HSE06 hybrid DFT run on Na4SnO4 (space group Cmcm) finished: calculated min. direct gap = 3.76 eV, calculated electronic band gap Eg with SOC included = 3.76 eV, calculated minimum direct band gap with spin-orbit coupling = 3.76 eV
r²SCAN+rVV10 run on Cu3ZrTeI5 (space group Cm) finished: formation energy per atom = -0.5 eV/atom
r2SCAN meta-GGA run on La3Cu2Al7 (space group R-3m) finished: product of resistivity and electron mean free path along the least favourable axis = 26.2 ×10⁻¹⁶ Ω m²
r²SCAN+rVV10 with HSE06 band edges run on t-HfO2 (001)/tetragonal BaS3 (001) junction finished: valence band lineup (HfO2 measured from BaS3) = -2.05 eV, conduction band lineup (HfO2 measured from BaS3) = 1.81 eV